{"compound": "GeO", "space_group": "Pca21", "system": "at 300 K", "method": "r2SCAN+rVV10", "κL [W/(m K)]": 12, "phonon thermal conductivity of the isotopically pure crystal [W/(m K)]": 13, "lattice thermal conductivity at a grain size of 100 nm [W/(m K)]": 6.7, "lattice component of thermal diffusivity [mm²/s]": 5.8, "constant-volume volumetric heat capacity ρc_v [MJ/(m³ K)]": 2.15, "anharmonic linewidth/frequency (heat-capacity-weighted, %)": 1.5}
{"compound": "Ba₂SrCo₂O₆", "space_group": "R3̄m, no. 166", "method": "r2SCAN+U", "conduction-band density-of-states effective mass [m₀]": 43, "300 K effective density of conduction-band states NC [per cm³]": 7e+21, "energy separation to the next conduction band of the same spin [eV]": 0.00, "mh [m₀]": 2.4, "m*_DOS,h [m₀]": 6.4, "NV (300 K) [per cm³]": 4.1e+20}
{"compound": "MgCu₅Al₇", "space_group": "Imm2, no. 44", "method": "DFT-r2SCAN", "plasma energy [eV]": 5.24, "√⟨v_F²⟩ [×10⁵ m/s]": 7.68, "ρλ [×10⁻¹⁶ Ω m²]": 14.6, "smallest intraband plasma frequency [eV]": 4.94, "largest intraband plasma frequency [eV]": 5.71, "ρλ along the most favorable axis [×10⁻¹⁶ Ω m²]": 13.0}
{"compound": "SnTeS₄", "system": "Ta incorporated on the Sn sublattice (Ta_Sn) in a sheet, site fraction 1/12", "method": "DFT-PBEsol", "remark": "doubtful", "substitution energy [eV]": -1.86}
{"compound": "Sc6Zn5In", "space_group": "Immm", "method": "DFT-r2SCAN", "CIE L*": 76, "color coordinate a*": 2, "CIELAB b*": 3, "C*": 3}
{"compound": "rhombohedral La₂CoMnO₆", "method": "r2SCAN+U shifted to the HSE06 gap", "no(589 nm)": 2.66, "refractive index n in the crystallographic c direction at λ = 589 nm": 2.61}
{"compound": "BaTiTeO₆", "space_group": "P3̄1c, no. 163", "system": "evaluated at temperature T = 300 K", "method": "DFT-r2SCAN", "third-order force as a percentage of the second-order force for classical thermal displacements": 14, "four-phonon scattering as a percentage of all scattering of heat-carrying phonons": 6, "coherences' conductivity κC as a percentage of total lattice thermal conductivity": 5}
{"compound": "SrMgVF6", "space_group": "P-31c", "method": "r2SCAN+U", "magnetic moment on the vanadium atom [Bohr magnetons]": 2.28}
{"compound": "YScN₂", "space_group": "R3̄m, no. 166", "method": "r2SCAN + spin-orbit coupling", "remark": "The undoped crystal's own electrons and holes change the coefficient by 10 μV/K or more up to 10¹⁹ per cm³ at 600 K and up to 10¹⁹ at 900 K, and the second set's often at heavier doping and lower temperature too. Those values, of which some even have their sign reversed, hang on the gap, and on giving electrons and holes the same relaxation time. r2SCAN usually makes a gap too narrow. HSE06 gives these bands a gap of 0.94 eV", "intrinsic conductivity normalised by the relaxation time τ at 300 K [×10¹⁸ per Ω m s]": 0.0010, "intrinsic conductivity normalised by the relaxation time τ at 600 K [×10¹⁸ per Ω m s]": 0.16, "intrinsic conductivity normalised by the relaxation time τ at 900 K [×10¹⁸ per Ω m s]": 1.1}
{"compound": "Ba₃GeI₂", "space_group": "Fddd, no. 70", "method": "r2SCAN+rVV10", "bulk/shear modulus ratio": 1.78, "P-wave velocity VP [km s⁻¹]": 2.88, "S-wave velocity VS [km s⁻¹]": 1.63, "average speed of sound [km s⁻¹]": 1.82, "characteristic Debye temperature Θ [K]": 154, "minimum phonon thermal conductivity [W/(m K)]": 0.28}
{"compound": "IrCu₂", "space_group": "C2/m, no. 12", "method": "DFT-PBEsol", "remark": "without LO-TO splitting", "highest Γ-point phonon frequency [1/cm]": 252}
{"compound": "Sc4Ir2Pt", "space_group": "R-3m", "method": "DFT-r2SCAN", "cell volume per atom [Å^3/atom]": 18.8}
{"compound": "SrAg₂SnSe₂S₂", "space_group": "C2, no. 5", "system": "evaluated at temperature T = 300 K", "method": "r2SCAN+rVV10", "κL [W/(m K)]": 0.49, "phonon thermal conductivity of the isotopically pure crystal [W/(m K)]": 0.50, "lattice thermal conductivity at a grain size of 100 nm [W/(m K)]": 0.45, "lattice component of thermal diffusivity [mm²/s]": 0.31, "constant-volume volumetric heat capacity ρc_v [MJ/(m³ K)]": 1.58, "anharmonic linewidth/frequency (heat-capacity-weighted, %)": 7.8}
{"compound": "AuScOSe", "space_group": "P222₁, no. 17", "method": "DFT-r2SCAN", "E_above_hull [meV per atom]": 104, "cohesion energy [eV/atom]": 5.15, "volumetric mass density [g/cm³]": 7.06, "ΔHf (incl. SOC) [eV/atom]": -1.937}
{"compound": "K2BiF5", "space_group": "Pnma", "method": "DFT-HSE06", "calculated min. direct gap [eV]": 6.19, "calculated SOC-corrected band gap [eV]": 5.50, "calculated lowest direct energy gap with spin–orbit effects [eV]": 5.50}
{"compound": "Na₃LiH₄", "space_group": "Cmmm, no. 65", "method": "DFT-r2SCAN", "valence-band separation Ev1 − Ev2 [eV]": 0.18}
{"compound": "TaNb₆Pt", "space_group": "Amm2, no. 38", "method": "DFT-r2SCAN", "product of resistivity and electron mean free path along the least favourable axis [×10⁻¹⁶ Ω m²]": 13.4}
{"compound": "Li₂UMo₂O₁₀", "space_group": "P1̄, no. 2", "method": "DFT-r2SCAN", "compression modulus [GPa]": 23}
{"compound": "double perovskite LiPr₂OsO₆", "method": "Boltzmann equation in r2SCAN", "remark": "without scattering by spins", "lattice thermal conductivity anisotropy ratio κ_max/κ_min at 300 K (BTE, r2SCAN)": 1.62, "lowest directional κL at 300 K (r2SCAN, phonon BTE) [W/(m K)]": 2.81, "isotropic average of the lattice thermal conductivity at 300 K at the r2SCAN level [W/(m K)]": 3.69}
{"compound": "Ba2Ga2SiO7", "space_group": "P21", "system": "holes", "method": "r2SCAN + spin-orbit coupling", "remark": "The holes are so heavy that they may hop rather than move in bands, which the calculation assumes", "Seebeck coefficient S at T = 600 K and doping concentration 1e+18 cm⁻³ [μV/K]": 771, "Seebeck coefficient S at T = 600 K and doping concentration 1e+19 cm⁻³ [μV/K]": 572, "Seebeck coefficient S at T = 600 K and doping concentration 1e+20 cm⁻³ [μV/K]": 373, "Seebeck coefficient S at T = 600 K and doping concentration 1e+21 cm⁻³ [μV/K]": 167}
{"compound": "full-Heusler ScPd₂Sn", "method": "DFT-r2SCAN", "one-dimensional rms displacement of Sc atoms at 0 K [angstrom]": 0.046, "one-dimensional rms displacement of Pd atoms at 0 K [angstrom]": 0.047, "one-dimensional rms displacement of Sn atoms at 0 K [angstrom]": 0.037}
{"compound": "Mg₂Ag₃Sn₂", "space_group": "Immm, no. 71", "method": "DFT-r2SCAN", "compression modulus [GPa]": 65}
{"compound": "TiS₃", "space_group": "Cmcm, no. 63", "system": "two-dimensional (2D) nanosheet, 1-layer slab", "method": "rVV10", "surface EA [eV]": 5.21}
{"compound": "Sr₂LaV₃O₉", "space_group": "C2/m, no. 12", "method": "r2SCAN+U", "compression modulus [GPa]": 185}
{"compound": "Tl₃CaNi₂F₉", "space_group": "P3̄m1, no. 164", "method": "DFT-HSE06", "calculated min. direct gap [eV]": 5.22, "calculated SOC-corrected band gap [eV]": 4.94}
{"compound": "Ti₄CN₃", "space_group": "Cmmm, no. 65", "system": "uniaxially strained by +1.6% along [010], zero transverse strain", "method": "DFT-PBEsol", "calculated electronic band gap [eV]": 0.00}
{"compound": "Cs₃Re₄O₄(PO₄)₃", "space_group": "P4̄3m, no. 215", "method": "DFT-r2SCAN", "E_form [eV/atom]": -2.03}
{"compound": "PtBi₂Te", "space_group": "Pnma, no. 62", "method": "r2SCAN+rVV10", "400–700 nm absorption cross section per volume of a sphere in water in the small-particle limit [μm²/μm³]": 11, "700–1350 nm absorption cross section per volume of a sphere in water in the small-particle limit [μm²/μm³]": 3.3}
{"compound": "Na3PO3Se", "space_group": "R3c", "method": "DFT-r2SCAN", "dNN(P–O) [angstrom]": 1.53, "dNN(P–Se) [angstrom]": 2.25, "dNN(Na–O) [angstrom]": 2.41}
{"compound": "ZnRh₂Se₄", "space_group": "Fd3̄m, no. 227", "system": "negative charge carriers (e⁻)", "method": "r2SCAN + spin-orbit coupling", "remark": "The undoped crystal's own electrons and holes change the coefficient by 10 μV/K or more up to 10¹⁸ per cm³ at 600 K and up to 10¹⁹ at 900 K, and the second set's often at heavier doping and lower temperature too. Those values hang on the gap, and on giving electrons and holes the same relaxation time. r2SCAN usually makes a gap too narrow. HSE06 gives these bands a gap of 1.17 eV", "largest ratio of power factor to scattering time at 300 K with a thermopower of at least 100 μV/K in magnitude [×10¹⁰ W/(m K² s)]": 11}
{"compound": "CaZrO3", "space_group": "R3c", "method": "DFT-HSE06", "calculated electronic band gap [eV]": 6.07}
{"compound": "LaCu2As2O4Se2", "space_group": "C2/m", "method": "DFT-r2SCAN", "magnitude of the Cu quadrupole coupling constant [MHz]": 14.8, "max. NQR freq. (Cu) [MHz]": 7.44, "arsenic electric field gradient (Vzz) [×10²¹ V/m²]": -28.0, "EFG asymmetry parameter η at the As site": 0.71, "magnitude of the As quadrupole coupling constant [MHz]": 211, "max. NQR freq. (As) [MHz]": 114}